LiBaCa$_3$B$_3$N$_6$ (space group R-3m) was studied in PET-MAD-S 1.6 (machine-learned potential), where its unit cell volume (hexagonal axes, 42 atoms) equals 568.1 Å³ and its volume per atom equals 13.53 Å³.

Within GGA-PBE, Sn$_2$ScTaO$_6$ (tin scandium tantalum oxide) (space group P4/mmm) is found to have a cell volume V (10 atoms) of 135.6 Å³.

Within PET-MAD-S 1.6 (machine-learned potential), ordered ZnS$_{0.8}$Se$_{0.2}$ (space group R3m) is found to have a unit cell volume (hexagonal axes) of 606.2 Å³ and a number of atoms in the cell of 30.

In$_4$AuAs$_5$ (indium gold arsenide) (space group Imm2) was studied in rev-vdW-DF2, where its cell volume equals 574.3 Å³, its number of atoms in the cell equals 20 and its volume per atom equals 28.71 Å³.

VMoO$_5$ (vanadyl molybdate) (space group P4/n) was studied in r2SCAN+rVV10, where its volume of the unit cell equals 178.4 Å³ and its number of formula units Z equals 2.

Within LDA, ordered Ga$_{0.5}$Al$_{0.5}$P (space group P-4m2) is found to have a volume of the unit cell (4 atoms) of 79.27 Å³ and a volume per atom of 19.82 Å³.

Sr$_2$ZnGaN (strontium zinc gallium nitride) (space group P2$_1$/m) was studied in r²SCAN, where its unit cell volume equals 238.7 Å³ and its number of formula units Z equals 2.

Within HISS, CsRb$_2$TcO$_4$ (cesium rubidium technetium oxide) (space group I-4) is found to have a unit cell volume of 363.2 Å³, a number of atoms in the cell of 16 and a volume per atom of 22.70 Å³.

Within r²SCAN, TiVN$_3$ (titanium vanadium nitride) (space group Cc) is found to have a unit cell volume of 298.8 Å³ and a number of formula units Z of 4.

CuSbC$_2$O$_6$ (space group R-3) was studied in GGA-PBEsol, where its volume of the unit cell (hexagonal axes, 30 atoms) equals 331.6 Å³.

Within r²SCAN, LuRuH$_4$ (lutetium ruthenium hydride) (space group Ama2) is found to have a cell volume V of 203.5 Å³, a number of formula units Z of 4 and a volume per atom of 8.480 Å³.

Within HSE06+D3, PbCuAsO$_4$ (space group P-1) is found to have a unit-cell volume of 206.8 Å³, a number of atoms in the cell of 14 and a volume per atom of 14.77 Å³.

Within r²SCAN, RbBiCo$_2$O$_6$ (rubidium bismuth cobalt oxide) (space group R-3) is found to have a unit cell volume (hexagonal axes) of 471.0 Å³ and a number of formula units Z of 3.

Ba$_2$SrTeO$_6$ (space group R-3) was studied in PET-OMAD-S (machine-learned potential), where its unit-cell volume (hexagonal axes, 30 atoms) equals 482.0 Å³.

MgCdSc$_4$Se$_8$ (magnesium cadmium scandium selenide) (space group F-43m) was studied in GGA-PBEsol, where its volume of the unit cell equals 1380 Å³ and its number of formula units Z equals 4.

Hg$_5$Al$_2$Cl$_8$ (mercury aluminum chloride) (space group P-1) was studied in r2SCAN+D4, where its unit cell volume (Z = 1) equals 429.8 Å³.

Within r2SCAN+rVV10, Sr$_2$Cu$_2$CdO$_2$Se$_2$ (space group I4/mmm) is found to have a unit-cell volume (Z = 2) of 321.8 Å³.

Within SevenNet-l3i5 (machine-learned potential), Sc$_3$CuO (scandium copper oxide) (space group Pm-3m) is found to have a unit cell volume (Z = 1) of 80.83 Å³ and a volume per atom of 16.17 Å³.

Within r²SCAN, Ag$_2$SrGeS$_4$ (space group Pmn2$_1$) is found to have a cell volume of 385.6 Å³, a number of atoms in the cell of 16 and a volume per atom of 24.10 Å³.

Ge3PbC4 (space group P3m1) was studied in rev-vdW-DF2, where its volume of the unit cell (8 atoms) equals 134.4 Å³ and its volume per atom equals 16.80 Å³.

Within GGA-PBE, Fe$_4$HgBi$_{12}$ intermetallic (space group Im-3) is found to have a unit cell volume of 912.9 Å³ and a number of formula units Z of 2.

Zr$_3$Te (zirconium telluride) (space group P4/mmm) was studied in MACE-MPA-0 (machine-learned potential), where its volume of the unit cell (Z = 1) equals 99.64 Å³.

NaCa$_3$Dy$_2$Ru$_6$AlSi$_5$ (space group P4mm) was studied in r²SCAN, where its unit cell volume equals 366.7 Å³, its number of formula units Z equals 1 and its volume per atom equals 20.37 Å³.

GaAl$_4$As$_5$ (gallium aluminum arsenide) (space group R3m) was studied in GGA-PBE, where its volume of the conventional unit cell (hexagonal axes) equals 707.7 Å³, its number of formula units Z equals 3 and its volume per atom equals 23.59 Å³.